Computed values

Formula; Space group; Method; Result
rhombohedral Cs2Sr2Te3; R-3m; vdW-DF-cx; "unit cell volume (hexagonal axes) 899.9 Å³; number of formula units Z 3"
YB2C2; P4/mbm; MS-B86bl; "volume of the conventional unit cell 103.2 Å³; number of formula units Z 2"
MgGaAlO4; P4122; DFT-r2SCAN; "unit-cell volume 269.9 Å³; number of atoms in the cell 28; volume per atom 9.640 Å³"
tetragonal Ti2Fe3Al; P4/mmm; PET-OMat-S (machine-learned potential); cell volume V (Z = 1) 75.15 Å³